First-principles data

## TiTaGe2Si2 (space group F222)
DFT (PBEsol) results
unit cell volume: 355.6 Å³
number of atoms in the cell: 24

## Li4NaF5 (space group R-3m)
PET-MAD-S 1.6 (machine-learned potential) results
unit cell volume (hexagonal axes): 265.1 Å³
number of formula units Z: 3
volume per atom: 8.837 Å³

## Ba2ScZrO6 (space group Fm-3m)
DFT (PBEsol) results
unit cell volume (40 atoms): 580.3 Å³
volume per atom: 14.51 Å³

## orthorhombic SnSe (space group Pnma)
rVV10 results
unit cell volume: 231.0 Å³
number of formula units Z: 4

## SrAl4 (space group I4/mmm)
DFT (PBEsol) results
unit cell volume: 218.0 Å³
number of formula units Z: 2
volume per atom: 21.80 Å³

## Mn5Pd5B2 (space group I-4)
DFT (PBE) results
unit cell volume: 620.2 Å³
number of formula units Z: 4

## ReFeGe (space group P63/mmc)
MACE-MPA-0 (machine-learned potential) results
unit cell volume: 80.11 Å³
number of atoms in the cell: 6

## Th2NAsO (space group P3m1)
r²SCAN+rVV10 results
unit cell volume: 98.84 Å³
number of atoms in the cell: 5

## Ca3GeS (space group Imma)
MACE-MPA-0 (machine-learned potential) results
unit cell volume: 575.2 Å³
number of atoms in the cell: 20

## SnMoS3Te (space group P3m1)
rVV10 results
unit cell volume (Z = 1): 143.7 Å³

## Li4O(O2) (space group C2/m)
DFT (r2SCAN) results
unit cell volume (42 atoms): 354.9 Å³

## bromide of Millon's base (Hg2NBr)
PET-MAD-S 1.6 (machine-learned potential) results
unit cell volume (Z = 4): 434.9 Å³
volume per atom: 27.18 Å³

## CsSbSe2 (space group R3m)
N12 results
unit cell volume (hexagonal axes, 12 atoms): 386.9 Å³

## V4Cr2Ge3C3 (space group C2/c)
DFT (r2SCAN) results
unit cell volume: 560.2 Å³
number of atoms in the cell: 48

## NbIrSi (space group Pnma)
DFT (PBEsol) results
unit cell volume (Z = 4): 175.6 Å³

## GaAl4Sb2As3 (space group I-4m2)
SG4 results
unit cell volume: 500.5 Å³
number of formula units Z: 2

## A15 V3Sb (space group Pm-3n)
DFT (PBE) results
unit cell volume: 120.0 Å³
number of atoms in the cell: 8

## Ba3Sr3Ta2N6 (space group Pm)
DFT (r2SCAN) results
unit cell volume: 312.8 Å³
number of atoms in the cell: 14

## HNiOCl (space group R3m)
DFT (PBEsol) results
unit cell volume (hexagonal axes): 150.8 Å³
number of formula units Z: 3
volume per atom: 12.57 Å³

## wurtzite InSb (space group P63mc)
r²SCAN+rVV10 results
unit cell volume (Z = 2): 139.0 Å³

## PdCo3 (space group Fm-3m)
DFT (PBEsol) results
unit cell volume (16 atoms): 188.7 Å³

## CsPO3 (space group P21/c)
r²SCAN+rVV10 results
unit cell volume: 361.2 Å³
number of atoms in the cell: 20

## CaAuZn3 (space group I4mm)
hybrid DFT (HSE06) results
unit cell volume (10 atoms): 199.1 Å³

## AsGa2AlP4 (space group P-4m2)
DFT (PBEsol) results
unit cell volume: 170.0 Å³
number of atoms in the cell: 8